Simulation summary

Within r2SCAN+rVV10, Cs2CuInCl6 (P-6m2) is found to have a ρ of 4.00 g cm⁻³, a decomposition energy ΔEd (compound minus competing phases) of 44 meV per atom and a cohesive energy of 3.31 eV per atom.
HfMnB4 (P6/mmm) was studied in time-dependent LDA, where its main EELS peak energy (TDDFT) equals 24.0 eV.
NaCa3TaN4 (P-1) was studied in PBE, where its E_form equals -1.01 eV per atom.
Within r2SCAN, La2Hg3Ga (P6/mmm) is found to have a magnetic moment of 0.07 Bohr magnetons per atom.
Within GW (G0W0 from r2SCAN), KSbCl6 (C2/c) (start: r²SCAN) is found to have a calculated bandgap of 4.68 eV.
Experimentally, ScNiSi3 (Amm2) has a density of 4.09 g/cm³ (measured density). ScNiSi3 (Cmmm) was studied in r2SCAN, where its ρ equals 4.14 g cm⁻³, its cohesive energy equals 5.18 eV per atom and its density of states at the Fermi level equals 0.24 per eV per atom.
Ti3Ag (Pm-3m) (biaxial ε∥ = +2%, (001) plane) was studied in r2SCAN (remark: doubtful), where its magnetic moment equals 0.29 Bohr magnetons per atom.
Measurements on unstrained GaSb (cubic, F-43m) find a density of 5.61 g/cm³. Within PBEsol, zinc-blende gallium antimonide (uniaxial strain ε = +2% along [001]) is found to have a ρ of 5.534 g cm⁻³, an average nearest-neighbor distance of 2.653 Å, a shortest Ga–neighbor distance in the first coordination shell of 2.653 Å, a largest Ga–ligand distance in the first coordination shell of 2.653 Å and a mean transverse strain ε_trans of -0.575 %.
Tl2TiF6 (P-3m1) was studied in r2SCAN, where its ρ equals 6.53 g cm⁻³, its decomposition energy ΔEd (compound minus competing phases) equals -41 meV per atom and its cohesive energy equals 4.57 eV per atom.
Cs6PdAu4H18 (I4/mmm) was studied in r2SCAN+rVV10, where its ρ equals 5.35 g cm⁻³, its decomposition energy ΔEd (compound minus competing phases) equals 0 meV per atom and its cohesive energy equals 2.56 eV per atom.
Within r2SCAN+rVV10, LaZrAs (I4/mmm) (remark: the magnetic order is undecided) is found to have a highest magnetic moment on any atom of 0.22 μ_B, a magnetisation μ0M of 0.00 T, a magnitude of the spin polarization at the Fermi level of 0.0 % and an energy of the lowest non-ferromagnetic order relative to the ferromagnetic state of -4 meV per magnetic atom.
Within r2SCAN+U, CoU2O6 (C2/c) (remark: the magnetic order is undecided) is found to have a highest magnetic moment on any atom of 2.56 μ_B, a magnetisation μ0M of 0.51 T and an energy of the lowest non-ferromagnetic order relative to the ferromagnetic state of 1 meV per magnetic atom.